Computed values

DFT-r2SCAN predicts that HfTaB2 (No. 38) has a magnetization M of 0.0 μB per atom.

r²SCAN+rVV10 gives MgMnIn4Se8 (No. 160) a magnetization M of 0.0 μB per atom.

DFT (LDA) predicts that In2CrN3 (No. 12) has a magnetization M of 0.0 μB per atom.

r²SCAN+rVV10 gives lanthanum (No. 123) a magnetization M of 0.0 μB per atom.

r²SCAN+rVV10 gives Tl16Hg7TaTe16 (No. 1) a magnetization M of 0.0 μB per atom.

r²SCAN+U predicts that NaCa2PuO6 (No. 14) has a magnetization M of 0.1 μB per atom.

DFT-r2SCAN gives BaSO4 (F-43m) a magnetization M of 0.0 μB per atom.

r²SCAN+rVV10 predicts that BiPd2ZrS6 (No. 14) has a magnetization M of 0.0 μB per atom.

DFT-r2SCAN gives TaFePd14 (No. 123) a magnetization M of 0.3 μB per atom.

r²SCAN+U+rVV10 predicts that Cu2CoSbO5 (No. 2) has a magnetization M of 0.0 μB per atom.

r²SCAN+rVV10 predicts that Y2Ni2Sn (No. 71) has a magnetization M of 0.0 μB per atom.

DFT-r2SCAN predicts that Cu2HgO3 (No. 59) has a magnetization M of 0.0 μB per atom.